CoAu7Si2 (space group I4/mmm)
functional: DFT-PBEsol
cell volume V: 335.4 Å³
number of formula units Z: 2

RhCuAl (space group P-3m1)
functional: DFT-r2SCAN
unit-cell volume: 77.33 Å³
number of atoms in the cell: 6
volume per atom: 12.89 Å³

MgSc<sub>2</sub>Si<sub>2</sub> (space group P4/mbm)
functional: DFT-PBE
volume of the unit cell (Z = 2): 186.9 Å³

Zn<sub>9</sub>Mg<sub>2</sub>Sr (space group R-3m)
functional: DFT-r2SCAN
unit cell volume (hexagonal axes): 613.1 Å³
number of atoms in the cell: 36
volume per atom: 17.03 Å³

NbSm<sub>6</sub>Na<sub>9</sub>O<sub>16</sub> (space group P2/m)
functional: DFT-r2SCAN
unit cell volume: 905.0 Å³
number of formula units Z: 2

Fe<sub>2</sub>SrBaO<sub>6</sub> (space group Fm-3m)
functional: SCAN+rVV10
unit-cell volume (40 atoms): 465.8 Å³

Pt<sub>3</sub>ReDy<sub>2</sub>Si<sub>4</sub> (space group P-4m2)
functional: DFT-PBEsol
volume of the conventional unit cell (10 atoms): 168.8 Å³
volume per atom: 16.88 Å³

SnAuSb (space group P2<sub>1</sub>3)
functional: BEEF-vdW
unit cell volume: 320.4 Å³
number of formula units Z: 4

RuIrO4 (space group Cmmm)
functional: DFT-HSE06
unit-cell volume: 123.8 Å³
number of formula units Z: 2

ZrInSe<sub>3</sub> (space group R-3)
functional: DFT-r2SCAN
volume of the conventional unit cell (hexagonal axes): 933.3 Å³
number of formula units Z: 6

zinc-blende AlP (space group F-43m)
functional: PBE0
unit cell volume (Z = 4): 164.2 Å³

Mg<sub>2</sub>SeI<sub>2</sub> (space group P-3m1)
functional: HSE06+D3
volume of the unit cell (Z = 1): 142.6 Å³

Mn2ReFeB4 (space group Pm)
functional: DFT-r2SCAN
unit cell volume (Z = 1): 71.16 Å³

LaCa<sub>4</sub>Sr<sub>3</sub> (space group Im-3m)
functional: DFT-PBE
unit-cell volume (Z = 2): 696.4 Å³

Al<sub>3</sub>AgBa (space group I4mm)
functional: DFT-r2SCAN
cell volume V: 235.1 Å³
number of formula units Z: 2
volume per atom: 23.51 Å³

AsS (space group P-3m1)
functional: r2SCAN+D3(BJ)
cell volume V: 250.6 Å³
number of atoms in the cell: 12
volume per atom: 20.88 Å³